DFT results

Ba₂MgZn₄In₃ intermetallic (P-4m2) by DFT-r2SCAN → small-sphere absorption in water over the 400–700 nm range 17 μm²/μm³, small-sphere absorption in water over the 700–1350 nm range 6.7 μm²/μm³
C2/m Ni₃Sn₄(100)/P2₁2₁2₁ GeF₂(100) interface by r2SCAN+rVV10 with HSE06 band edges (remark: this method failed a lab check: a barrier's change between two metals on one substrate) → φBn 2.96 eV, φBp 2.18 eV
thallium strontium fluoride TlSrF₅ (C2/c) by r2SCAN + spin-orbit coupling → r2SCAN band gap with spin-orbit coupling 3.88 eV
rubidium mercury cadmium telluride Rb₂Hg₂Cd₄Te₇ (P4₂nm) by DFT-HSE06 → calculated minimum direct band gap 1.74 eV, calculated fundamental gap including spin–orbit effects 1.53 eV, crystal density 5.68 g cm⁻³, energy relative to competing phases 14 meV/atom
Rh₃IrAl₄ intermetallic (P4/mmm), (110)-plane biaxial strain: +1% by DFT-HSE06 → V/N 13.3 A^3/atom
La2CoCuGa (P21/m) by DFT-r2SCAN → magnetic moment 0.00 Bohr magnetons per atom
BaSr2O3 (Immm), Ba vacancy, in the growth that favours it most by r2SCAN with HSE06 band edges → defect formation enthalpy with the Fermi energy at midgap 0.30 eV
thiospinel Ni2CoS4 (Fd-3m) by DFT-r2SCAN → shortest Co–S bond length 2.19 Å, shortest Ni–S bond length 2.30 Å
Sr₂FeSbO₆ (I4/m) by r2SCAN+U → V/N 12.5 A^3/atom
La₈Rh₃Co intermetallic (R-3m), point defect Sr(La) (next to 3 Rh), substituted fraction x = 1/16 by DFT-PBEsol → D(E) averaged from about 0.4 eV below to about 0.4 eV above EF 0.940 states/eV per atom
PuTi2O6 (C2/m) by DFT-r2SCAN → E_f -3.41 eV per atom
antiperovskite Mg₃NSb, at p = 4 GPa by DFT-r2SCAN → lowest optical-branch frequency at the BZ center (negative for an imaginary mode) 170.2 cm^-1, isotropic average of the lattice thermal conductivity tensor at 300 K 11.15 W/mK, directionally averaged lattice thermal conductivity at 300 K without isotope scattering 11.53 W/mK
ThNi2Al3 (P6/mmm) by DFT-r2SCAN → real permittivity ε′ at 633 nm 0.35, absorptive part ε2 of the complex permittivity for 633 nm light 24
chromium hafnium vanadium oxide CrHfVO₆ (P4₂nm) by r2SCAN+U → conduction-band density-of-states effective mass 1.2 m₀, NC (300 K) 3.4e+19 per cm³, energy offset of the next same-spin conduction band 0.01 eV, energy of the opposite-spin conduction band minimum above the CBM 0.47 eV, hole effective mass mp* 2.9 m₀, hole DOS mass mdh 4.4 m₀
α-Al₂O₃, Ga(Al)-Zn(Al) by DFT-HSE06 → pair binding energy for p-type limit, EF = Ev (positive means attraction) -0.12 eV, pair binding energy for EF = Ev + Eg/2 (positive means attraction) 0.01 eV, pair binding energy for neutral defects (positive means attraction) 0.01 eV
MgIn2SnO6 (R3) by DFT-r2SCAN → conduction-band density-of-states effective mass 0.25 m₀, NC (300 K) 3.1e+18 per cm³, spacing of the two lowest CBs 3.68 eV, hole effective mass mp* 3.1 m₀, hole DOS mass mdh 10 m₀, effective density of states in the valence band at 300 K 8.3e+20 per cm³
Hf2TiMoN2 (Amm2) by r2SCAN+rVV10 → V/N 13.6 A^3/atom
manganese selenide Mn₅Se₈ (P-3m1) by DFT-r2SCAN → C11 92.9 GPa, C12 27.4 GPa, C13 18.6 GPa, C33 47.7 GPa, C44 17.9 GPa, C14 0.3 GPa
barium chromium nitride BaCrN₂ (Cmce) by DFT-r2SCAN → magnetic moment 0.00 Bohr magnetons per atom
zirconium carbide Zr₅C₄ (R-3m), point defect V(C)⁰, 6c position, (x, y, z) = (0, 0, 0.3), carbon-rich environment by DFT-r2SCAN → E_f (unrelaxed) 2.19 eV
Dy₂B₄O₉ (P-1) by DFT-r2SCAN → E_f -3.12 eV per atom
La₄Co₄Ga intermetallic (C2/m) by DFT-r2SCAN → electric field gradient Vzz at Ga -6.12 ×10²¹ V/m², EFG asymmetry (Ga) 0.77, abs(CQ) for Ga 25.3 MHz, highest zero-field quadrupole resonance frequency of the Ga nuclei 13.8 MHz
RbAg3TeSe (P3m1) by MS2 → calculated Eg 1.81 eV
copper cadmium lead sulfide Cu₂CdPbS₄ (I-42m), lattice fixed to that of Cu₂CdGeS₄ by PET-MAD-S 1.6 (machine-learned potential) → lowest optical-branch frequency at the BZ center (negative for an imaginary mode) 37.30 cm^-1
Sr2GaSbSe5 (Cmc21), at 300 K by r2SCAN+rVV10 → κL ∥ a (within one 100 nm grain) 1.6 W/mK, single-grain lattice thermal conductivity κl (b axis, 100 nm grain) 0.54 W/mK, intragrain lattice thermal conductivity along c for a grain size of 100 nm 0.67 W/mK
aluminum ruthenium oxide AlRuO₄ (P2₁/c), at a temperature of 300 K by DFT-r2SCAN → frequency at 50% cumulative lattice thermal conductivity for 100 nm grains 144 cm^-1, frequency at 90% cumulative lattice thermal conductivity for 100 nm grains 335 cm^-1
SiGe(110) with a Ru₂Si overlayer by DFT-r2SCAN → specific interfacial energy -0.00783 J m⁻²
SrPd2O4 (I41/a) by DFT-r2SCAN → V/N 13.2 A^3/atom
Ge₂₄Sb₁₅Te₂₁Se₄₀ glass (at.%) by r2SCAN+rVV10 (remark: a learned potential made the glass; its conductivities tend to be high) → amorphous limit of thermal conductivity (Cahill–Pohl) at 300 K 0.26 W/mK, Cahill-Pohl minimum thermal conductivity at high temperature 0.26 W/mK, longitudinal wave velocity 2.27 km/s, transverse sound velocity 1.21 km/s
Pt₂Ni₃Pb₄ intermetallic (P3m1) by DFT-r2SCAN → crystal density 13.54 g cm⁻³, average nearest-neighbor distance ⟨dNN⟩ 2.637 Å, length of lattice vector a 4.327 Å, lattice constant c 10.55 Å, mean first-shell distance at the Pb site 2.787 Å
InSb/ZnMgTe (Zn fraction 0.1875) heterojunction on a (110) InSb substrate by HSE06 + spin-orbit coupling (remark: this method failed a lab check: barrier for electrons) → conduction band offset of Zn₀.₁₈₇₅Mg₀.₈₁₂₅Te with respect to InSb 1.135 eV
Heusler Co₂FeGa, (1 1 1) facet, half a layer of Ga termination above Co by DFT-r2SCAN → directionally averaged tensile surface stress 2.0 N/m